Simulation summary

SnHfO4 (Cmmm); PBEsol; volume of the conventional unit cell: 150.3 Å³; number of atoms in the cell: 12; volume per atom: 12.52 Å³
tetragonal AgAl3As2Se2 (#115); r2SCAN+SOC; volume of the conventional unit cell: 190.3 Å³; number of atoms in the cell: 8; volume per atom: 23.79 Å³
orthorhombic Co3Ni13 (#38); r²SCAN; volume of the conventional unit cell (Z = 2): 337.9 Å³
tetragonal SrMg2La (#123); PBEsol; volume of the conventional unit cell (4 atoms): 129.6 Å³
trigonal InNH2 (#156); r2SCAN+rVV10; volume of the conventional unit cell (4 atoms): 51.11 Å³
tetragonal NaAgIn2Se4 (#82); r²SCAN; volume of the conventional unit cell (16 atoms): 468.6 Å³
tetragonal ScNiGa5 (#123); r²SCAN; volume of the conventional unit cell: 111.5 Å³; number of formula units Z: 1
cubic caesium lead bromide; r²SCAN; volume of the conventional unit cell: 209.2 Å³; number of formula units Z: 1
orthorhombic ZnBeS2 (#31); r²SCAN; volume of the conventional unit cell (8 atoms): 135.3 Å³; volume per atom: 16.91 Å³
hexagonal SrBe3O4 (#190); r2SCAN+rVV10; volume of the conventional unit cell: 161.4 Å³; number of atoms in the cell: 16; volume per atom: 10.09 Å³
orthorhombic ZnSnWO6 (#60); r2SCANh; volume of the conventional unit cell (36 atoms): 403.6 Å³
4H-metallic silver (#194); PET-OMat-S (machine-learned potential); volume of the conventional unit cell: 71.33 Å³; number of atoms in the cell: 4; volume per atom: 17.83 Å³